First-principles data

When CdHg₂Zn₃Te₆ in P31m, no. 157 is calculated with DFT-PBEsol, the unit cell volume is 373.3 Å³, the number of atoms in the cell is 12 and the volume per atom is 31.11 Å³. When almandine (Fe₃Al₂Si₃O₁₂) is calculated with DFT-PBEsol, the unit cell volume is 1515 Å³ and the number of atoms in the cell is 160. We ran PBE+D3(BJ) on W2SSe3 in P21/m and found that its unit cell volume (12 atoms) is 231.6 Å³. When Al₂B₄N₅As in R3, no. 146 is calculated with PET-OMAD-S (machine-learned potential), the unit cell volume (hexagonal axes) is 326.5 Å³ and the number of atoms in the cell is 36. We ran DFT (r2SCAN) on MnV₂O₆ in C2, no. 5 and found that its unit cell volume (Z = 2) is 411.7 Å³. When Cu2PdO3 in C2/c is calculated with r2SCAN+U, the unit cell volume (Z = 4) is 272.4 Å³. When Na₃Np₃PuS₈ in R3̄m, no. 166 is calculated with DFT (r2SCAN), the unit cell volume (hexagonal axes, 45 atoms) is 1139 Å³. When CaYGa3 in Cmcm is calculated with DFT (r2SCAN), the unit cell volume (20 atoms) is 465.2 Å³. When anatase-type ZrO₂ is calculated with rigid-ion Morse (force field), the unit cell volume is 171.0 Å³ and the number of atoms in the cell is 12. We ran r2SCAN+U on Ni₂IrO₅ in P2₁/c, no. 14 and found that its unit cell volume is 315.2 Å³ and its number of atoms in the cell is 32. When CuMnCl₅ in C2/c, no. 15 is calculated with r2SCAN+U+rVV10, the unit cell volume (28 atoms) is 634.2 Å³ and the volume per atom is 22.65 Å³. When NbWAl₁₀ in P312, no. 149 is calculated with DFT-PBEsol, the unit cell volume (Z = 1) is 187.3 Å³. When CuZn₂GaSe₄ in R3m, no. 160 is calculated with DFT (r2SCAN), the unit cell volume (hexagonal axes, 24 atoms) is 545.0 Å³ and the volume per atom is 22.71 Å³. When Hf₄Zr₂InBi₂ in Amm2, no. 38 is calculated with MACE-MPA-0 (machine-learned potential), the unit cell volume (18 atoms) is 414.5 Å³. We ran hybrid DFT (HSE06) on NaScAs₂O₇ in C2, no. 5 and found that its unit cell volume is 290.6 Å³ and its number of formula units Z is 2. We ran MACE-MPA-0 (machine-learned potential) on CaNiCN in P4/nmm, no. 129 and found that its unit cell volume (8 atoms) is 91.65 Å³. We ran DFT-PBEsol on CuInHfO₄ in Imma, no. 74 (remark: doubtful: a reported test of magnetic order or of stability may not show what is said of it) and found that its unit cell volume is 335.9 Å³, its number of formula units Z is 4 and its volume per atom is 12.00 Å³. When Rh₂Pd₃Pt₃ in C222, no. 21 is calculated with HISS, the unit cell volume (16 atoms) is 231.8 Å³. We ran r2SCAN+rVV10 on Y2OsPt3Si4 in P-4m2 and found that its unit cell volume is 167.7 Å³ and its number of formula units Z is 1. We ran DFT (r2SCAN) on LaPd2Al in P63/mmc and found that its unit cell volume is 166.7 Å³ and its number of formula units Z is 2. We ran DFT-PBEsol on RbZnAs in P6₃/mmc, no. 194 and found that its unit cell volume is 166.6 Å³, its number of atoms in the cell is 6 and its volume per atom is 27.77 Å³. When Sr₅V₃O₁₃ in P6₃/m, no. 176 is calculated with r2SCAN+rVV10, the unit cell volume (Z = 2) is 642.6 Å³. We ran HSE03 on CdSc₄Ir₂ in R3̄m, no. 166 and found that its unit cell volume (hexagonal axes) is 416.2 Å³ and its number of atoms in the cell is 21. When fcc Sn is calculated with SCAN, the unit cell volume (4 atoms) is 108.8 Å³. When Cu₃AuMg₆ in Amm2, no. 38 is calculated with SevenNet-l3i5 (machine-learned potential), the unit cell volume (20 atoms) is 349.4 Å³. When Pb₃Bi₂S₆ in C2/m, no. 12 is calculated with r2SCAN+rVV10, the unit cell volume (Z = 4) is 1152 Å³ and the volume per atom is 26.19 Å³. When CCr₂ in P3̄m1, no. 164 is calculated with DFT-PBE, the unit cell volume (Z = 1) is 29.48 Å³. When HfPbSi₂O₈ in P3, no. 143 is calculated with MACE-MPA-0 (machine-learned potential), the unit cell volume is 254.2 Å³ and the number of formula units Z is 1. When NaAuO₂ in C2/m, no. 12 is calculated with hybrid DFT (HSE06), the unit cell volume (8 atoms) is 108.7 Å³. We ran DFT-PBEsol on Ca₂PaSi₆ in P3̄m1, no. 164 and found that its unit cell volume is 190.1 Å³, its number of formula units Z is 1 and its volume per atom is 21.12 Å³. When Rh₂In₂Sn in P4/mbm, no. 127 is calculated with MACE-MPA-0 (machine-learned potential), the unit cell volume (Z = 2) is 192.8 Å³. When Zr4CN in P2/c is calculated with SevenNet-0 (machine-learned potential), the unit cell volume (12 atoms) is 206.9 Å³ and the volume per atom is 17.24 Å³.